First-principles data

C$_4$Si$_2$TiW (#156); DFT-r2SCAN; calculated density 6.002 g/cm³; nearest-neighbor distance averaged over all atoms 1.931 Å; lattice parameter a 3.157 Å; length of lattice vector c 10.77 Å; ⟨d⟩ from the Ti site to its 4 NNs 2.017 Å
iron silicide (Fe$_{13}$Si$_2$) (#12); DFT-r2SCAN; calculated density 7.53 g/cm³
tantalum nickel telluride (TaNiTe$_2$) (#53); r²SCAN+rVV10; calculated density 9.07 g/cm³
NiGeO3 (R-3); r²SCAN+U; calculated density 6.18 g/cm³; energy relative to competing phases 25 meV atom⁻¹